r2SCAN+U gives rhombohedral B4Cr3LaO12 (space group R32, No. 155) a root-mean-square displacement of oxygen along the c axis at 298 K of 0.090 angstrom and a root mean square atomic displacement (O, ⊥ c, 298 K) of 0.076 angstrom.

r2SCAN+U predicts that trigonal NiO6SnTe (space group P-31c, No. 163) has a root-mean-square displacement of oxygen along the c axis at 298 K of 0.073 angstrom and a root mean square atomic displacement (O, ⊥ c, 298 K) of 0.067 angstrom.

r2SCAN+rVV10 predicts that orthorhombic Mn3Rb2S4 (space group Ibam, No. 72) has a square root of the a-axis mean-square displacement of S at 298 K of 0.112 angstrom, a b-axis RMS displacement of S at 298 K of 0.112 angstrom and a root-mean-square displacement of sulfur along the c axis at 298 K of 0.113 angstrom.

r2SCAN+rVV10 gives monoclinic HgI2O2Pb2 (space group C2/m, No. 12) a square root of the a-axis mean-square displacement of Pb at 298 K of 0.119 angstrom, a b-axis RMS displacement of Pb at 298 K of 0.127 angstrom, a square root of the a-axis mean-square displacement of Hg at 298 K of 0.098 angstrom and a b-axis RMS displacement of Hg at 298 K of 0.125 angstrom.